Cu2IrTa in P4/mmm | PBEsol | Debye temperature from elastic wave velocities: 274.4 K
TiSiC2 in P3m1 | PBEsol | Debye temperature from elastic wave velocities: 685.5 K
AlNi in P-6m2 | PBEsol | Debye temperature from elastic wave velocities: 524.7 K
STeZn2 in P-4m2 | PBEsol | Debye temperature from elastic wave velocities: 269.9 K
GaAl2P2Sb in P3m1 | LDA | Debye temperature from elastic wave velocities: 398.0 K
Si5Sn in I-4m2 | LDA | Debye temperature from elastic wave velocities: 484.5 K
TaSiC2 in P3m1 | PBEsol | Debye temperature from elastic wave velocities: 514.8 K
C4NbTa3 in Cmmm | PBEsol | Debye temperature from elastic wave velocities: 619.0 K
AlB2-type B2Nb in P6/mmm | PBEsol | Debye temperature from elastic wave velocities: 880.7 K; vs experiment: Debye temperature 606 K (calorimetric, low temperature, acoustic modes only convention, low-temperature heat capacity)
CNNbZr in P3m1 | PBEsol | Debye temperature from elastic wave velocities: 673.0 K
TiMo3 in P4/mmm | PBEsol | Debye temperature from elastic wave velocities: 431.6 K
MoTa3 in P4/mmm | PBEsol | Debye temperature from elastic wave velocities: 255.9 K